At the r²SCAN with HSE06 band edges level, a mercury self-interstitial in monoclinic ordered Hg₀.₅Cd₀.₅O [C2/m] (remark: further charges may be stable; The perfect crystal gains by a distortion that a defect or a carrier set off in another calculation, so it is probably unstable at 0 K, and these numbers are for the undistorted form) shows a zero-phonon line for hole capture in charge state +1 of 1.18 eV, a Franck-Condon shift dFC for capture of a hole by a center of charge +1 of 0.80 eV, a mean phonon energy Eph for capture of a hole by the +1 charge state of 19 meV and a ΔEb (classical, nonradiative hole capture, q = +1) of 0.05 eV.
At the r²SCAN level, rhombohedral ScPtAl₄Ge₂ [R-3m] (remark: metallic, and in good metals electrons carry most of the heat) shows a K/G of 1.69, a longitudinal wave velocity of 5.61 km s⁻¹, a transverse acoustic velocity of 3.22 km s⁻¹, an average speed of sound of 3.58 km s⁻¹, a characteristic Debye temperature Θ of 403 K and a minimum lattice contribution to the thermal conductivity of 0.96 W/m·K.
According to r²SCAN with spin–orbit coupling, orthorhombic ordered In₁.₅Ga₀.₅O₃ [Cmc2₁] (remark: The undoped crystal's own electrons and holes change the coefficient by 10 μV/K or more up to 10¹⁸ per cm³ at 900 K, and the second set's often at heavier doping and lower temperature too. Those values hang on the gap, and on giving electrons and holes the same relaxation time. r2SCAN usually makes a gap too narrow. HSE06 gives these bands a gap of 2.24 eV) has a carrier concentration n = p in the undoped material at 900 K of 2.3e+16 cm^-3.
According to HSE, orthorhombic CsNd₂CuSe₃S [Cmcm] (remark: 4f levels left out) has a computed minimum direct band gap of 1.80 eV.
At the r²SCANh level, triclinic NaBe₇Ge₇PN₁₆ [P1] shows a computed band gap of 4.8 eV.
According to r²SCAN+rVV10 with HSE06 band edges, a Sb(0001) coating on anatase-type TiO₂(001) has an electron injection barrier of 0.20 eV.
At the r²SCAN level, triclinic PdSi₃P₂ [P1] shows a largest ωLO among the polar modes of 505 1/cm.
At the LDA level, trigonal BaB₂O₃F₂ [P31m] (in the PbB₂O₃F₂ lattice) shows a hole eff. mass (directional harmonic avg.) of 1.892 m_e.
At the GGA-PBEsol level, monoclinic GaB₂AlN₃As [Pm] shows a mean atomic volume of 10 Å^3/atom.
According to r²SCAN, orthorhombic BeZn₂S₃ [Imm2] has a formation energy per atom of -1.1 eV/atom.
According to r²SCAN, GdTa4O12 [Pm] has a K/G of 1.63, a longitudinal wave velocity of 5.22 km s⁻¹, a transverse acoustic velocity of 3.03 km s⁻¹, an average speed of sound of 3.37 km s⁻¹, a characteristic Debye temperature Θ of 419 K and a minimum lattice contribution to the thermal conductivity of 1.1 W/m·K.
At the r²SCAN with spin–orbit coupling level, monoclinic SnTeSe₄ [C2/m] (remark: The undoped crystal's own electrons and holes change the coefficient by 10 μV/K or more up to 10¹⁸ per cm³ at 300 K, up to 10¹⁹ at 600 K and up to 10²⁰ at 900 K, and the second set's often at heavier doping and lower temperature too. Those values, of which some even have their sign reversed, hang on the gap, and on giving electrons and holes the same relaxation time. r2SCAN usually makes a gap too narrow. HSE06 gives these bands a gap of 0.47 eV) shows a smallest principal value of intrinsic σ/τ at 300 K of 0.024 ×10¹⁸ per Ω m s, a smallest principal value of intrinsic σ/τ at 600 K of 0.55 ×10¹⁸ per Ω m s and a smallest principal value of intrinsic σ/τ at 900 K of 1.9 ×10¹⁸ per Ω m s.